DFT results

r2SCAN run on ⅔ H + ⅓ SiH3 on Si(111) finished: electron affinity = 4.03 eV